Computed values

We ran r2SCAN on Li2Ca2P6O18·8H2O [P-1, no. 2] and found that its cell volume (Z = 1) is 525.7 Å³.
We ran PBE on MgCr2Ni4Ge6 [Cmmm] and found that its cell volume is 366.6 Å³ and its number of formula units Z is 2.
When HfSiSe (hafnium silicon selenide) [P4/nmm, no. 129] is calculated with r2SCAN, the unit cell volume is 110.6 Å³ and the number of formula units Z is 2.
When LaThAl2 [Amm2, no. 38] is calculated with r2SCAN, the cell volume is 226.6 Å³, the number of formula units Z is 2 and the volume per atom is 28.32 Å³.
We ran r2SCAN+rVV10 on MgTeO3 (magnesium tellurite) [R3c, no. 161] and found that its unit-cell volume (hexagonal axes) is 392.7 Å³ and its number of formula units Z is 6.
When delafossite CoPdO2 [R-3m] is calculated with LDA, the unit-cell volume (hexagonal axes) is 117.2 Å³, the number of formula units Z is 3 and the volume per atom is 9.770 Å³.
We ran LAK on Te3Se5 [Pm-3m, no. 221] and found that its unit cell volume is 217.5 Å³, its number of formula units Z is 1 and its volume per atom is 27.19 Å³.
We ran LDA on ordered GeS0.8Se0.2 [Immm, no. 71] and found that its unit cell volume is 380.5 Å³ and its number of atoms in the cell is 20.